| Formula | Functional | Remark | Electron barrier [eV] | Hole barrier [eV] |
|---|---|---|---|---|
| InAs(100)/Ti3AlC2 interface | r²SCAN with HSE06 band edges | this method failed its lab check | -0.47 | 0.72 |
| monolayer arsenene/TaS2 interface | r²SCAN+rVV10 with HSE06 band edges | this method failed a lab check: a barrier's change between two contacts, against spectra | 1.94 | 0.169 |
| O-terminated diamond(110)/TiAl interface | r²SCAN with HSE06 band edges | this method failed its lab check | 3.08 | 2.22 |
| fcc Pt(100)/post-perovskite CaPtO3(011) interface | r²SCAN+rVV10 with HSE06 band edges | this method failed a lab check: a barrier's change between two metals on one substrate | 1.47 | 1.63 |
| bcc Cs(100)/tetragonal BaTiO3(100) interface | r²SCAN+rVV10 with HSE06 band edges | this method failed a lab check: a barrier's change between two metals on one substrate | 0.0465 | 3.24 |
| ZnO(000-1)/RhBi interface | r²SCAN with HSE06 band edges | this method failed its lab check | 1.17 | 1.33 |
| Nb3Au on 6H-SiC(0001) | r²SCAN with HSE06 band edges | this method failed its lab check | 0.97 | 1.94 |
| cubic TiRu(110)/cubic NaF(100) interface, lattice match 2 | r²SCAN+rVV10 with HSE06 band edges | this method failed a lab check: a barrier's change between two metals on one substrate | 2.15 | 6.69 |